Simulation summary

amorphous Hf90Ge5Te5 oxide was studied in r2SCAN+rVV10 (remark: a learned potential made the glass), where its electronic dielectric constant equals 4.46 and its static dielectric constant equals 20.1.

a-In19.9W6Al5.3Si4.3O64.5 was studied in r2SCAN+rVV10 (remark: a learned potential made the glass), where its electronic dielectric constant equals 3.68 and its static dielectric constant equals 13.1.

a-Al24.8La9.9Ca6.6O58.7 was studied in r2SCAN+rVV10 (remark: a learned potential made the glass), where its electronic dielectric constant equals 3.16 and its static dielectric constant equals 13.0.

Within r2SCAN+rVV10, a-Al31.6B8.4O60 (remark: a learned potential made the glass) is found to have an electronic dielectric constant of 2.71 and a static dielectric constant of 7.41.

a-Zn25.7In13.1Ga6.3O54.9 was studied in r2SCAN+rVV10 (remark: a learned potential made the glass), where its electronic dielectric constant equals 4.31 and its static dielectric constant equals 15.4.

amorphous Sn56In24Si12W8 oxide was studied in r2SCAN+rVV10 (remark: a learned potential made the glass), where its electronic dielectric constant equals 4.03 and its static dielectric constant equals 13.8.

a-SiAsSe (atomic ratio Si:As:Se = 31:24:45) was studied in r2SCAN+rVV10 (remark: a learned potential made the glass), where its electronic dielectric constant equals 6.43 and its static dielectric constant equals 8.42.

a-GeSbS (atomic ratio Ge:Sb:S = 31:33:36) was studied in r2SCAN+rVV10 (remark: a learned potential made the glass), where its electronic dielectric constant equals 16.2 and its static dielectric constant equals 28.4.

a-AsSeS (atomic ratio As:Se:S = 36:31:33) was studied in r2SCAN+rVV10 (remark: a learned potential made the glass), where its electronic dielectric constant equals 7.13 and its static dielectric constant equals 10.4.

Within r2SCAN+rVV10, amorphous In11Sn7S82 (remark: a learned potential made the glass) is found to have an electronic dielectric constant of 6.31 and a static dielectric constant of 10.8.

Within r2SCAN+rVV10, a-Hf20.4Y10.7Ta3.5O65.5 (remark: a learned potential made the glass) is found to have an electronic dielectric constant of 4.23 and a static dielectric constant of 19.8.

Within r2SCAN+rVV10, a-GeSbSe (atomic ratio Ge:Sb:Se = 26:17:57) (remark: a learned potential made the glass) is found to have an electronic dielectric constant of 9.75 and a static dielectric constant of 20.0.

a-Si29.3La6.9O53.6N10.2 was studied in r2SCAN+rVV10 (remark: a learned potential made the glass), where its electronic dielectric constant equals 2.82 and its static dielectric constant equals 8.40.

a-Hf29.3Ti4O66.7 was studied in r2SCAN+rVV10 (remark: a learned potential made the glass), where its electronic dielectric constant equals 4.59 and its static dielectric constant equals 21.1.

Within r2SCAN+rVV10, a-GeSbSe (atomic ratio Ge:Sb:Se = 25:16:59) (remark: a learned potential made the glass) is found to have an electronic dielectric constant of 9.03 and a static dielectric constant of 18.3.

Within r2SCAN+rVV10, a-Si25Ca16Al2.2O31.8N25 (remark: a learned potential made the glass) is found to have an electronic dielectric constant of 3.26 and a static dielectric constant of 10.4.

a-Al21.1Nb13.5O65.4 was studied in r2SCAN+rVV10 (remark: a learned potential made the glass), where its electronic dielectric constant equals 3.68 and its static dielectric constant equals 13.6.

amorphous Ti81Hf11Bi8 oxide was studied in r2SCAN+rVV10 (remark: a learned potential made the glass), where its electronic dielectric constant equals 5.55 and its static dielectric constant equals 31.9.

Within r2SCAN+rVV10, a-GeAsS (atomic ratio Ge:As:S = 8:12:80) (remark: a learned potential made the glass) is found to have an electronic dielectric constant of 4.99 and a static dielectric constant of 6.13.

Within r2SCAN+rVV10, a-In31.2Ga8.8O60 (remark: a learned potential made the glass) is found to have an electronic dielectric constant of 4.35 and a static dielectric constant of 16.3.

a-Si29Ca6.8Y4.4O36.5N23.3 was studied in r2SCAN+rVV10 (remark: a learned potential made the glass), where its electronic dielectric constant equals 3.23 and its static dielectric constant equals 9.01.

a-Y27.9Al4.4Zr4Hf3.6O52.9N7.2 was studied in r2SCAN+rVV10 (remark: a learned potential made the glass), where its electronic dielectric constant equals 4.25 and its static dielectric constant equals 19.3.

Within r2SCAN+rVV10, a-Al21.9La18.7O56.4N3 (remark: a learned potential made the glass) is found to have an electronic dielectric constant of 3.55 and a static dielectric constant of 16.3.

amorphous Ge29Sn27In23Zn21 oxide was studied in r2SCAN+rVV10 (remark: a learned potential made the glass), where its electronic dielectric constant equals 3.97 and its static dielectric constant equals 13.3.